Simulation summary

Q: What does r2SCAN+rVV10 give for the interface between Pd(111) and NaF(110) (remark: this method failed a lab check: a work of adhesion's change between two substrates)?
A: The interfacial work of separation is 0.65 J/m2, the work of adhesion (limited to the metal's work of cohesion) is 0.65 J/m2 and the contact angle is 131 deg.

Task: estimate the r2SCAN+rVV10 result for Pm-3m NiAl(110) on P21/m Bi2In4S9(001) (remark: this method failed a lab check: work of separation).
Answer: interfacial work of separation 1.15 J/m2

Q: What does r2SCAN+rVV10 give for P63/mmc Al5C3N(0001) on P-3m1 La2O3(0001)?
A: The interfacial work of separation is 0.94 J/m2, the shortest interatomic distance across the interface is 1.89 Å and the interfacial dipole energy is 0.59 eV.

Task: estimate the r2SCAN+rVV10 result for I4/mmm SnF4(001) on P63/mmc MoSe2(0001).
Answer: interfacial work of separation 0.239 J/m2, shortest interatomic distance across the interface 3.09 Å and interfacial dipole energy 1.70 eV

Q: What does r2SCAN+rVV10 give for a film of Cu2S(100) on NaInSe2(01-12)?
A: The interfacial work of separation is 0.59 J/m2, the shortest interatomic distance across the interface is 2.33 Å and the interfacial dipole energy is 0.45 eV.

Q: What does r2SCAN+rVV10 give for a film of Zr(0001) on Hf(0001)?
A: The interfacial work of separation is 4.14 J/m2, the shortest interatomic distance across the interface is 3.14 Å and the work function of Zr minus that of Hf is -0.204 eV.

Task: estimate the r2SCAN+rVV10 result for a film of Pt(100) on NdTe(100).
Answer: interfacial work of separation 3.10 J/m2, shortest interatomic distance across the interface 2.60 Å and work function of Pt minus that of NdTe 2.74 eV

Q: What does r2SCAN+rVV10 give for a film of hexagonal GaN(10-10) on AgCd2GaS4(110)?
A: The interfacial work of separation is 0.874 J/m2, the shortest interatomic distance across the interface is 2.25 Å and the interfacial dipole energy is -0.644 eV.

Q: What does r2SCAN+rVV10 give for a film of CoF2(100) on GaAs(110)?
A: The interfacial work of separation is 0.80 J/m2, the shortest interatomic distance across the interface is 1.91 Å and the interfacial dipole energy is 0.06 eV.

Task: estimate the r2SCAN+rVV10 result for a film of AuZn(100) on SrO(100) (remark: this method failed a lab check: work of separation).
Answer: interfacial work of separation 1.23 J/m2

Task: estimate the r2SCAN+rVV10 result for a film of ZnTe(111)B on SrZn2As2(0001).
Answer: interfacial work of separation 0.928 J/m2, shortest interatomic distance across the interface 2.31 Å and interfacial dipole energy -0.881 eV

Task: estimate the r2SCAN+rVV10 result for the interface between Ba(110) and TiC(001).
Answer: interfacial work of separation 1.46 J/m2, work of adhesion (limited to the metal's work of cohesion) 0.798 J/m2, contact angle 0 deg and interfacial distance 2.66 Å

Task: estimate the r2SCAN+rVV10 result for a film of Ti5Si3(10-10) on V3Sn(100).
Answer: interfacial work of separation 4.20 J/m2, shortest interatomic distance across the interface 2.40 Å and work function of Ti5Si3 minus that of V3Sn 0.22 eV

Q: What does r2SCAN+rVV10 give for a film of LiGa(100) on Fe3O4(100)?
A: The interfacial work of separation is 1.72 J/m2, the shortest interatomic distance across the interface is 1.76 Å and the work function of LiGa minus that of Fe3O4 is -1.22 eV.

Q: What does r2SCAN+rVV10 give for the interface between Ni(111) and BeO(10−10) (remark: this method failed a lab check: a work of adhesion's change between two substrates)?
A: The interfacial work of separation is 0.940 J/m2, the work of adhesion (limited to the metal's work of cohesion) is 0.944 J/m2 and the contact angle is 128 deg.
In the lab, Ni on BeO shows a work of adhesion of 0.187 J/m² (liquid metal).

Task: estimate the r2SCAN+rVV10 result for a film of SrSn(010) on AlN(11-20), coincidence cell 2 (remark: this method failed a lab check: work of separation).
Answer: interfacial work of separation 0.743 J/m2

Q: What does r2SCAN+rVV10 give for a film of YPO4(100) on TiS2(0001)?
A: The interfacial work of separation is 0.37 J/m2, the shortest interatomic distance across the interface is 2.89 Å and the interfacial dipole energy is 0.15 eV.

Task: estimate the r2SCAN+rVV10 result for a film of Si(100) on BaO(100), coincidence cell 2.
Answer: interfacial work of separation 0.950 J/m2, shortest interatomic distance across the interface 1.64 Å and interfacial dipole energy 2.61 eV

Q: What does r2SCAN+rVV10 give for Fm-3m Al(100) on P63/m AcCl3(10-11) (remark: this method failed a lab check: work of separation)?
A: The interfacial work of separation is 0.19 J/m2.

Q: What does r2SCAN+rVV10 give for P-3m1 PdTe2(0001) on P63/mmc C(0001)?
A: The interfacial work of separation is 0.315 J/m2, the shortest interatomic distance across the interface is 3.62 Å and the work function of PdTe2 minus that of C is 0.579 eV.

Q: What does r2SCAN+rVV10 give for a film of Al(110) on Mo3B2(100), coincidence cell 2?
A: The interfacial work of separation is 4.22 J/m2, the shortest interatomic distance across the interface is 2.15 Å and the work function of Al minus that of Mo3B2 is 0.383 eV.

Q: What does r2SCAN+rVV10 give for a film of Mo3B2(110) on Cu(110), coincidence cell 3?
A: The interfacial work of separation is 4.25 J/m2, the shortest interatomic distance across the interface is 2.10 Å and the work function of Mo3B2 minus that of Cu is 0.517 eV.

Task: estimate the r2SCAN+rVV10 result for a film of MgO(100) on Sr4As2O(001).
Answer: interfacial work of separation 0.577 J/m2, shortest interatomic distance across the interface 2.62 Å and interfacial dipole energy -0.392 eV

Q: What does r2SCAN+rVV10 give for a film of ZrH2(101) on Al(100)?
A: The interfacial work of separation is 2.16 J/m2, the shortest interatomic distance across the interface is 2.09 Å and the work function of ZrH2 minus that of Al is -0.489 eV.

Task: estimate the r2SCAN+rVV10 result for a film of AgYTe2(100) on Ba2CaWO6(112).
Answer: interfacial work of separation 1.13 J/m2, shortest interatomic distance across the interface 2.15 Å and interfacial dipole energy 2.70 eV

Q: What does r2SCAN+rVV10 give for F-43m ZnTe(111)B on R-3c Ga2O3(0001)?
A: The interfacial work of separation is 1.09 J/m2, the shortest interatomic distance across the interface is 1.98 Å and the interfacial dipole energy is 0.04 eV.

Task: estimate the r2SCAN+rVV10 result for a film of hexagonal La(0001) on hexagonal MoS2(0001) (remark: this method failed a lab check: work of separation).
Answer: interfacial work of separation 1.44 J/m2

Q: What does r2SCAN+rVV10 give for a film of TaC(100) on SrNb4O6(001)?
A: The interfacial work of separation is 1.11 J/m2, the shortest interatomic distance across the interface is 2.34 Å and the work function of TaC minus that of SrNb4O6 is 0.72 eV.

Task: estimate the r2SCAN+rVV10 result for a film of Ru7B3(10-10) on MgF2(100) (remark: this method failed a lab check: work of separation).
Answer: interfacial work of separation 0.692 J/m2

Task: estimate the r2SCAN+rVV10 result for a film of YZn(111) on fcc Co(111).
Answer: interfacial work of separation 3.34 J/m2, shortest interatomic distance across the interface 2.46 Å and work function of YZn minus that of Co -1.31 eV

Q: What does r2SCAN+rVV10 give for Cmcm TiSi2(021) on Im-3m K(110)?
A: The interfacial work of separation is 1.09 J/m2, the shortest interatomic distance across the interface is 3.27 Å and the work function of TiSi2 minus that of K is 2.43 eV.

Task: estimate the r2SCAN+rVV10 result for a film of ZnTe(110) on BaPdS2(110).
Answer: interfacial work of separation 0.407 J/m2, shortest interatomic distance across the interface 2.45 Å and interfacial dipole energy 1.61 eV